Simulation summary

crystal & space group & case & theory & result & lab value \\
\hline
scandium oxyiodide & Pmmn & - & r²SCAN & E$_{form}$ -2.8 eV atom⁻¹ & - \\
ScGaAlN$_3$ & P3m1 & - & GGA-PBEsol & mass per unit volume 5.282 g/cc; average nearest-neighbour interatomic distance 2.104 Å; lattice parameter a 3.020 Å; unit cell dimension c 7.312 Å; mean Ga-site bond distance (CN = 6) 2.125 Å & - \\
NaPd$_3$H$_2$ & Cmmm & - & r²SCAN & average volume per atom 14 Å³/atom & - \\
bcc iron & - & - & GGA-PBE & lattice parameter a 2.840 Å; mass per unit volume 8.094 g/cc; average nearest-neighbour interatomic distance 2.460 Å; average bond length from Fe to its 8 closest atoms 2.460 Å & a = 2.86 Å, density = 7.9 g/cm³ (bcc, 298 K) \\
SrIBr & Pbcm & - & r2SCAN+rVV10 & mass per unit volume 4.58 g/cc; formation energy ΔE$_{cp}$ relative to the most competing phases 26 meV per atom; cohesion energy 3.81 eV atom⁻¹ & - \\
CsLiWO4 & P213 & no spin & r²SCAN & E$_{form}$ -2.4 eV atom⁻¹ & - \\
K$_2$CuFe(CN)$_6$ & P$\bar{1}$ & - & r²SCAN & mass per unit volume 2.35 g/cc; formation energy ΔE$_{cp}$ relative to the most competing phases 157 meV per atom; cohesion energy 5.34 eV atom⁻¹ & - \\
In$_2$SeS & R3m & atomically thin sheet, 4 layers & PET-MAD-S 1.6+D3(BJ) (machine-learned potential) & cleaving energy 0.3 J m⁻² & - \\